Computed values

1. IrAl3 (P-3m1): SG4 unit cell volume 60.39 Å³, number of formula units Z 1
2. γ′-GaNi₃: DFT-PBE cell volume V 46.08 Å³, number of formula units Z 1
3. monoclinic NbGaO₄ (P2/c): DFT-HSE06 unit cell volume 126.6 Å³, number of formula units Z 2, volume per atom 10.55 Å³
4. monoclinic AlGaIn₂Sb₃P (Cm): DFT-HSE06 volume of the unit cell 473.1 Å³, number of atoms in the cell 16
5. rock-salt GaP (Fm-3m): GFN1-xTB (tight binding) volume of the conventional unit cell 148.9 Å³, number of formula units Z 4
6. tetragonal Hg₂NiCo (P4/mmm): TM (remark: not the ground state) volume of the unit cell (Z = 1) 60.72 Å³
7. rhombohedral Ba₃As₂O₈ (R3̄m): DFT-r2SCAN volume of the conventional unit cell (hexagonal axes, 39 atoms) 617.0 Å³
8. rock-salt ZrN (Fm3̄m): r²SCAN+SOC unit cell volume 96.45 Å³, number of formula units Z 4
9. BaAu2P2 (I4/mmm): SOGGA unit cell volume (10 atoms) 199.8 Å³, volume per atom 19.98 Å³
10. hexagonal Rh₃Ca₂Si (P6₃/mmc): DFT-r2SCAN unit cell volume 205.2 Å³, number of formula units Z 2, volume per atom 17.10 Å³
11. cubic FeLaSr₂O₆ (Fm3̄m): WC (remark: not the ground state) unit cell volume 559.2 Å³, number of atoms in the cell 40
12. tetragonal Li₃BN₂ (P4₂/mnm): DFT-r2SCAN cell volume 111.2 Å³, number of formula units Z 2